First-principles data

Sr2AuSn3 in Fmmm by DFT (r2SCAN) → unit cell volume (48 atoms) 1476 Å³
Mg2OS in I-42d, No. 122 by MACE-MPA-0 (machine-learned potential) → unit cell volume (Z = 4) 272.4 Å³
Cu24TaP7Se16S16 in Cm by r2SCANh → unit cell volume 2422 Å³, number of formula units Z 2, volume per atom 18.92 Å³
CoPd3 in P63/mmc by DFT (r2SCAN) → unit cell volume 114.0 Å³, number of atoms in the cell 8
Cr3GaN in P21/m, No. 11 by DFT (r2SCAN) → unit cell volume 122.5 Å³, number of formula units Z 2
NaBaTi2O6 in P4/mmm, No. 123 by BEEF-vdW → unit cell volume (10 atoms) 125.8 Å³
Zn3Bi2S2Cl8 in C2/m, No. 12 by PBE+D3(BJ) → unit cell volume 713.2 Å³, number of formula units Z 2
lanthanum tantalate (LaTaO4) in P2/c, No. 13 by DFT (r2SCAN) → unit cell volume (12 atoms) 165.8 Å³
GaTeBr in Pnnm, No. 58 by r2SCAN+rVV10 → unit cell volume 370.0 Å³, number of atoms in the cell 12
Zn4Sn2SiGeO12 in R3 by MACE-MPA-0+D3(BJ) (machine-learned potential) → unit cell volume (hexagonal axes) 618.8 Å³, number of formula units Z 3
KGaSn in P63/mmc, No. 194 by hybrid DFT (HSE06) → unit cell volume (Z = 2) 201.5 Å³
Ba4Sn3PbS8 in P1, No. 1 by DFT (LDA) → unit cell volume (Z = 1) 440.6 Å³